{"formula": "Zn2GeS4", "sg": "No. 121", "xc": "HSE06", "unit cell volume (14 atoms) [Å³]": 303.7}
{"formula": "Cu2ThBr6", "sg": "No. 162", "xc": "MACE-MPA-0+D3(BJ) (machine-learned potential)", "volume of the conventional unit cell [Å³]": 246.6, "number of atoms in the cell": 9}
{"formula": "LaZn", "sg": "Pm-3m", "xc": "GGA-PBEsol", "unit cell volume (Z = 1) [Å³]": 50.22}
{"formula": "BeZn3Se3Te", "sg": "No. 160", "xc": "vdW-DF3-opt2", "conventional cell volume (hexagonal axes, Z = 3) [Å³]": 548.1}
{"formula": "KRb3AuICl2", "sg": "No. 6", "xc": "MACE-MPA-0 (machine-learned potential)", "volume of the unit cell (8 atoms) [Å³]": 325.0, "volume per atom [Å³]": 40.62}
{"formula": "PdAu", "sg": "No. 221", "xc": "MACE-MPA-0 (machine-learned potential)", "unit cell volume [Å³]": 33.75, "number of atoms in the cell": 2, "volume per atom [Å³]": 16.87}
{"formula": "Ta4Hg2GaC2", "sg": "No. 194", "xc": "r²SCAN", "volume of the unit cell [Å³]": 279.9, "number of formula units Z": 2, "volume per atom [Å³]": 15.55}
{"formula": "Mg2TiNbIr2Zn2", "sg": "P-4m2", "xc": "SevenNet-0 (machine-learned potential)", "unit cell volume [Å³]": 127.1, "number of atoms in the cell": 8}